Calculated properties

| Crystal | Space group | Case | Functional | Remark | Result |
|---|---|---|---|---|---|
| Y1 Zn1 Zr1 | Cmcm | - | r2SCAN meta-GGA | - | volume-normalised absorption cross-section of a small spherical particle in water over 400–700 nm 14 μm²/μm³; volume-normalised absorption cross-section of a small spherical particle in water over 700–1350 nm 5.4 μm²/μm³ |
| chalcopyrite CuBSe2 | I-42d | - | SevenNet-l3i5 (machine-learned potential) | - | cell volume per atom 17 Å³ per atom |
| Ga2B4N5P | P3m1 | - | HSE06 hybrid DFT | doubtful: it includes the strain energy of another functional's geometry | formation energy from the elements 0.2 eV per atom |
| Ge2 Pt1 Sc6 Se3 | C2/m | - | r2SCAN meta-GGA | - | Sc 3d orbital occupancy per atom 1.8; band center ε_3d − E_F of occupied Sc states -2.64 eV; Pt 5d orbital occupancy per atom 9.1; band center ε_5d − E_F of occupied Pt states -3.68 eV; Ge 4s orbital occupancy per atom 1.5; band center ε_4s − E_F of occupied Ge states -8.44 eV |
| Cr1 S5 Se1 Ta2 | Cm | - | r²SCAN+rVV10 | - | magnetic moment on the chromium atom 2.17 μB; magnetic moment on the selenium atom -0.06 μB |
| Er1 Mo2 O9 Sb1 | C2/c | - | r2SCAN meta-GGA | - | B/G 1.79; longitudinal wave velocity 4.33 km s⁻¹; shear wave velocity 2.45 km s⁻¹; average sound velocity 2.73 km s⁻¹; Debye temperature 327 K; glass limit of κ_lat 0.83 W m-1 K-1 |
| V2O3(SeO3)2 | P21/c | Cl on O's site, site 4e at 0.06 0.54 0.84 | r²SCAN+rVV10 with HSE06 band edges | further charges may be stable | zero-phonon line (ZPL) for hole capture at q = 0 2.41 eV; reorganization energy for hole capture by the q = 0 defect 0.63 eV; average phonon energy for hole capture in charge state 0 79 meV; lower-bound estimate of the Huang–Rhys parameter S for hole trapping in charge state 0 7.9; classical hole capture barrier from the configuration coordinate diagram (initial charge 0) 1.27 eV; emission peak energy for radiative hole capture in charge state 0 1.78 eV |
| Ag2 F6 Re1 | P-3m1 | - | OFR2 | - | electron band mass 0.51 m0 |
| Hf0.84Mg0.16O1.315N0.35 glass | - | - | r²SCAN+rVV10 | a learned potential made the glass | harmonic specific heat at 100 K 0.118 J/g·K; harmonic specific heat at 150 K 0.175 J/g·K; harmonic specific heat at 200 K 0.220 J/g·K; harmonic specific heat at 250 K 0.254 J/g·K; harmonic specific heat at 300 K 0.279 J/g·K; harmonic specific heat at 400 K 0.311 J/g·K |
| LiZn(CO3)(OH) | Pmn2_1 | (100) facet, terminated by LiZn(CO3)(OH) over LiZn(CO3)(OH), from the bulk band edges | HSE06 hybrid DFT | - | surface electron affinity (EA) 1.9 eV |
| 2H-WSe2 | - | nearest-neighbor V(W)–V(Se) pair | HSE06 hybrid DFT | a lower state of v_Se–v_W(-1) may be missing | E_b (energy cost of separating the pair) for E_F = E_v + E_g/2 2.24 eV |
| As1 Co1 Te1 | P2_1/c | - | r2SCAN meta-GGA | - | density of states at the Fermi level with spin-orbit coupling 0.12 per eV per atom |
| 74SnO2–26HfO2 glass (mol%) | - | - | r²SCAN+rVV10 | a learned potential made the glass | density 7.32 g/cm^3 |
| rock-salt MgSe | Fm-3m | Se vacancy | r²SCAN with HSE06 band edges | further charges may be stable | E(2+/+) - E_VBM 1.88 eV; E_CBM - E(2+/+) 0.78 eV; E(+/0) - E_VBM 2.20 eV; E_CBM - E(+/0) 0.46 eV |
| ScO2 | C2/m | at 600 K | r2SCAN meta-GGA | - | lattice thermal conductivity along the a axis within a single 100 nm grain 9.5 W m-1 K-1; lattice thermal conductivity along the b axis within a single 100 nm grain 8.9 W m-1 K-1; grain-interior phonon thermal conductivity parallel to c at 100 nm grain size 8.2 W m-1 K-1 |
| Pd2 Ti3 | P4/mmm | - | r2SCAN meta-GGA | the magnetic order is undecided | max. atomic moment 0.68 μB; μ_0M_s 0.08 T; Fermi-level spin polarization magnitude 2 %; lowest energy among non-FM spin configurations, referenced to FM -7 meV per magnetic atom |
| monoclinic Rb2KScF6 | - | - | r2SCAN meta-GGA | - | conduction-band effective mass along b 0.54 m0; effective electron mass in the c direction 0.54 m0; conduction-band effective mass along the bc-plane normal 0.55 m0 |
| Hf1 O5 Y2 | Pnma | - | r2SCAN meta-GGA | - | E above hull 33 meV atom⁻¹; energy of cohesion 7.44 eV per atom; density 6.61 g/cm^3; formation energy with SOC -3.841 eV per atom |
| amorphous HfAl2O5 | - | Ga on Al's site, mean over sites | HSE06 hybrid DFT | this method missed its lab check; a learned potential made the glass; only 3 of 6 sites gave a value; often inside a band | vertical transition level (-1 → -2) relative to the valence band maximum 6.09 eV; vertical defect level below E_c, charge state -1 to -2 -0.38 eV |
| Ag1 Cu1 Se4 Tl2 | I-4 | - | r²SCAN+rVV10 | - | elastic constant C11 63.5 GPa; elastic constant C12 49.0 GPa; elastic constant C13 48.1 GPa; elastic constant C33 66.5 GPa; elastic constant C44 20.8 GPa; elastic constant C66 23.1 GPa |
| C28H20F4N6 | P2_1/m | at a pressure of 3 GPa | optPBE-vdW | doubtful: the cell isn't fully relaxed; without LO-TO splitting | ω_max(Γ) 3396 cm⁻¹ |
| Ag1 I3 Pb1 | Cmc2_1 | - | r²SCAN+rVV10 | - | V_zz(Ag) -1.61 ×10²¹ V/m²; (V_xx − V_yy)/V_zz at the Ag site 0.41; V_zz(Pb) -5.53 ×10²¹ V/m²; (V_xx − V_yy)/V_zz at the Pb site 0.59 |
| Al5 Ru1 | I4/mcm | Si(Al) (2-fold site), x_Si = 10% | LAK | - | mean density of states in a window of roughly ±0.4 eV centred on E_F 0.352 states/eV per atom |
| Cu3 K2 O12 Se4 | P-1 | - | r²SCAN+U | - | K 3p orbital occupancy per atom 6.0; mean energy of the filled potassium 3p states measured from the valence band edge -11.38 eV; Cu 3d orbital occupancy per atom 9.2; mean energy of the filled copper 3d states measured from the valence band edge -3.29 eV; Se 4p orbital occupancy per atom 2.2; mean energy of the filled selenium 4p states measured from the valence band edge -4.91 eV |
| MgZnCdSnSe4 | I-4 | - | DFT-LDA | - | cell volume per atom 28 Å³ per atom |
| Ag1 Al1 Ba2 Zn2 | Ibam | - | r2SCAN meta-GGA | - | width of the hyperbolic frequency range 0.00 eV; mean imaginary dielectric constant ε₂ due to interband transitions at wavelengths of 800 to 2500 nm 34 |
| LiTa4C4 | I4/m | - | anisotropic Eliashberg theory in r²SCAN | - | T_c (anisotropic Eliashberg, r2SCAN) 1.2 K |
| monoclinic celsian BaAl2Si2O8 | - | absolute temperature 300 K | r2SCAN meta-GGA | - | lattice thermal conductivity along the a axis within a single 100 nm grain 1.9 W m-1 K-1; lattice thermal conductivity along the b axis within a single 100 nm grain 1.5 W m-1 K-1; grain-interior phonon thermal conductivity parallel to c at 100 nm grain size 1.7 W m-1 K-1 |
| B2 Cr1 Mo1 | I-4m2 | - | r2SCAN meta-GGA | - | calculated VBM–CBM gap 0.0 eV |
| Co7 Ni1 | Fm-3m | - | r2SCAN meta-GGA | - | mean atoms-in-molecules (AIM) basin volume for Co 10.7 Å^3; mean atoms-in-molecules (AIM) basin volume for Ni 11.0 Å^3 |
| C3 Cs4 O11 U1 | C2/c | - | r2SCAN meta-GGA | - | calculated SOC-corrected minimum direct gap 2.32 eV |
| Au3 Pd4 Sc1 | I4/mmm | - | r2SCAN meta-GGA | - | Pd quadrupolar coupling constant C_Q (absolute value) 83.6 MHz; highest pure quadrupole resonance frequency of palladium 24.7 MHz |